Task: estimate the r2SCAN+rVV10 result for SrLa4As5 (strontium lanthanum arsenide) (#71).
Answer: mean Bader charge (Sr) 1.42 e, mean Bader charge (La) 1.67 e and mean Bader charge (As) -1.62 e

Q: What does r2SCAN+rVV10 give for Ba3Pt2Zn2As4 (barium platinum zinc arsenide) (#164)?
A: The mean Bader charge (Ba) is 1.32 e, the mean Bader charge (Pt) is -0.85 e, the mean Bader charge (Zn) is 0.54 e and the mean Bader charge (As) is -0.84 e.

Task: estimate the r2SCAN result for HgH2P4O12 (#14).
Answer: mean Bader charge (Hg) 1.37 e, mean Bader charge (H) 0.69 e, mean Bader charge (P) 3.88 e and mean Bader charge (O) -1.52 e

Q: What does r2SCAN give for the Ca-Y-Cu compound CaYCu (#107)?
A: The mean Bader charge (Ca) is 1.18 e, the mean Bader charge (Y) is 0.76 e and the mean Bader charge (Cu) is -1.94 e.